DFT results

At the DFT-r2SCAN level, SrLaAu10 intermetallic in Pmmm, orthorhombic shows an energy above the convex hull of 34 meV atom⁻¹, an E_coh per atom of 3.82 eV/atom, a density of states at the Fermi level of 0.44 per eV per atom, a γ_bare of 12.4 mJ/(mol K²), a crystallographic density D_x of 14.35 g/cm3 and a heat of formation with spin-orbit effects included of -0.501 eV/atom.
At the DFT-r2SCAN level, YRhGe3 (yttrium rhodium germanide) in Pmn21, orthorhombic shows an energy above the convex hull of 99 meV atom⁻¹, an E_coh per atom of 4.86 eV/atom, a density of states at the Fermi level of 0.25 per eV per atom, a γ_bare of 2.90 mJ/(mol K²) and a crystallographic density D_x of 7.06 g/cm3.
At the DFT-r2SCAN level, Nb2Rh3Pt3 in Pmmm shows an energy above the convex hull of 6 meV atom⁻¹, an E_coh per atom of 6.44 eV/atom, a density of states at the Fermi level of 0.50 per eV per atom, a γ_bare of 9.44 mJ/(mol K²), a crystallographic density D_x of 14.92 g/cm3 and a heat of formation with spin-orbit effects included of -0.656 eV/atom.
According to r2SCAN+rVV10, Bi-II has an energy above the convex hull of 66 meV atom⁻¹, an E_coh per atom of 2.48 eV/atom, a density of states at the Fermi level of 0.51 per eV per atom, a γ_bare of 1.20 mJ/(mol K²), a crystallographic density D_x of 10.47 g/cm3 and a heat of formation with spin-orbit effects included of 0.068 eV/atom. Measurements on Bi (R-3m) find a cohesive energy of 209.6 kJ/mol, or 2.172 eV per atom (sublimation enthalpy to atoms), a Sommerfeld coefficient of 0.008 mJ/(mol K²) and a density of 9.7 g/cm³ (solid at the melting point).